lithium tetrahydroberyllate in I-4
functional: DFT-r2SCAN
electronic contribution to the dielectric constant: 2.84
lowest zone-center optical phonon frequency: 279 cm⁻¹
highest phonon frequency at Γ with the non-analytical term correction: 1739 cm⁻¹
mean infrared-active phonon frequency: 458 cm⁻¹

Ba3In2O5F2 in I4/mmm
functional: DFT-HSE06
electronic contribution to the dielectric constant: 3.38
lowest zone-center optical phonon frequency: 49 cm⁻¹
highest phonon frequency at Γ with the non-analytical term correction: 711 cm⁻¹

SrCaIBr3 in P21
functional: DFT-r2SCAN
electronic contribution to the dielectric constant: 3.49

NaInC$_2$O$_6$ in R-3
functional: DFT-HSE06
electronic contribution to the dielectric constant: 2.64
lowest zone-center optical phonon frequency: 147 cm⁻¹
highest phonon frequency at Γ with the non-analytical term correction: 1619 cm⁻¹

Rb$_2$KScB$_2$O$_6$ in P-3m1
functional: DFT-HSE06
electronic contribution to the dielectric constant: 2.81
lowest zone-center optical phonon frequency: 74 cm⁻¹
highest phonon frequency at Γ with the non-analytical term correction: 1329 cm⁻¹

MgPb$_2$TeO$_6$ in R3
functional: DFT-r2SCAN
electronic contribution to the dielectric constant: 5.01
lowest zone-center optical phonon frequency: 43 cm⁻¹
highest phonon frequency at Γ with the non-analytical term correction: 747 cm⁻¹

TaO$_2$I in Cm
functional: DFT-r2SCAN
electronic contribution to the dielectric constant: 5.90

LiBaPO4 in P31c
functional: DFT-r2SCAN
electronic contribution to the dielectric constant: 2.69
lowest zone-center optical phonon frequency: 48 cm⁻¹
highest phonon frequency at Γ with the non-analytical term correction: 1112 cm⁻¹

Ba(N3)2 in R-3m
functional: DFT-r2SCAN
electronic contribution to the dielectric constant: 2.76
lowest zone-center optical phonon frequency: 83 cm⁻¹
highest phonon frequency at Γ with the non-analytical term correction: 2260 cm⁻¹

AgTlTe in Pnma
functional: DFT-PBEsol
electronic contribution to the dielectric constant: 20.83
lowest zone-center optical phonon frequency: 25 cm⁻¹
highest phonon frequency at Γ with the non-analytical term correction: 142 cm⁻¹
mean infrared-active phonon frequency: 50 cm⁻¹

sodium hexafluoroarsenate in I4/m
functional: DFT-r2SCAN
electronic contribution to the dielectric constant: 1.74
lowest zone-center optical phonon frequency: -37 cm⁻¹
highest phonon frequency at Γ with the non-analytical term correction: 747 cm⁻¹

Ba$_4$OBr$_3$Cl$_3$ in P6$_3$mc
functional: DFT-r2SCAN
electronic contribution to the dielectric constant: 3.18

neodymium dititanate in I-42d
functional: DFT-r2SCAN
electronic contribution to the dielectric constant: 5.43
lowest zone-center optical phonon frequency: -39 cm⁻¹
highest phonon frequency at Γ with the non-analytical term correction: 749 cm⁻¹

NbReO6 in R3
functional: DFT-r2SCAN
electronic contribution to the dielectric constant: 5.73
lowest optical phonon frequency: 54 cm⁻¹
highest phonon frequency at Γ with the non-analytical term correction: 1033 cm⁻¹
Reststrahlen band width (Re ε < 0) within 770–1250 cm⁻¹: 136 cm⁻¹

mercurous tungstate in C2/c
functional: DFT-r2SCAN
electronic contribution to the dielectric constant: 5.85

TlCaCl3 in Pnma
functional: DFT-r2SCAN
electronic contribution to the dielectric constant: 3.27

Tl2Zr(PO4)2 in P-3
functional: DFT-r2SCAN
electronic contribution to the dielectric constant: 3.24
lowest optical phonon frequency: 40 cm⁻¹
highest phonon frequency at Γ with the non-analytical term correction: 1148 cm⁻¹
highest principal index of refraction: 1.81
maximum principal value of the zirconium Born effective charge tensor: 5.92 e

Zr(BO3)F in Pmma
functional: DFT-HSE06
electronic contribution to the dielectric constant: 2.86
lowest zone-center optical phonon frequency: -33 cm⁻¹
highest phonon frequency at Γ with the non-analytical term correction: 1628 cm⁻¹

strontium thiocyanate in C2/m
functional: DFT-r2SCAN
electronic contribution to the dielectric constant: 3.19
lowest zone-center optical phonon frequency: 76 cm⁻¹
highest phonon frequency at Γ with the non-analytical term correction: 2151 cm⁻¹

Re$_2$OsRb$_2$O$_{12}$ in I4$_1$/a
functional: DFT-r2SCAN
electronic contribution to the dielectric constant: 2.44
lowest zone-center optical phonon frequency: 14 cm⁻¹
highest phonon frequency at Γ with the non-analytical term correction: 1024 cm⁻¹

ZrOF2·2H2O in Pnnm
functional: DFT-r2SCAN
electronic contribution to the dielectric constant: 2.71

PdTl$_2$Cl$_4$ in P4/mmm
functional: DFT-r2SCAN
electronic contribution to the dielectric constant: 3.66
lowest zone-center optical phonon frequency: 33 cm⁻¹
highest phonon frequency at Γ with the non-analytical term correction: 324 cm⁻¹

CaZnSe$_4$C$_4$N$_4$ in I-4
functional: DFT-r2SCAN
electronic contribution to the dielectric constant: 3.23
lowest zone-center optical phonon frequency: 36 cm⁻¹
highest phonon frequency at Γ with the non-analytical term correction: 2174 cm⁻¹

KNO in P2$_1$/m
functional: DFT-r2SCAN
electronic contribution to the dielectric constant: 2.40
lowest zone-center optical phonon frequency: 52 cm⁻¹
highest phonon frequency at Γ with the non-analytical term correction: 1332 cm⁻¹